NH4NaPO3F·H2O (space group No. 7)
functional: r2SCAN+rVV10
switching barrier upper bound: 114 meV/atom
polar well depth upper bound: 114 meV/atom
ideal switching field upper bound: 67.5 MV/cm
non-polar reference's energy above the crystal: 114 meV/atom